DFT results

trigonal Ga2Al2PAs3 [P3m1, #156], +2% axial strain in the [0001] direction | PBEsol+D3(BJ) | mh* (harmonic average over directions): 0.191 m0 | energy relative to the unstrained structure: 3.900 meV per atom | uniaxial stress (+ tensile, − compressive): 2.886 GPa
tetragonal intermetallic La2Pd5Cu2Ag [P4/mbm, #127] | r2SCAN meta-GGA | mean atomic volume: 17.9 Å3/atom
ZrN(100) (Fm-3m)/Gd3NbO7(010) (Cmcm) | r²SCAN+rVV10 with HSE06 band edges (remark: this method failed a lab check: a barrier's change between two metals on one substrate; 4f levels left out) | electron Schottky barrier: 0.75 eV | hole Schottky barrier: 3.51 eV
tetragonal intermetallic Ti2FePt [P4/mmm, #123], Zr on the Ti site (Zr_{Ti}), sublattice concentration 1/16 | DFT (PBEsol) | energy of substitution: 0.39 eV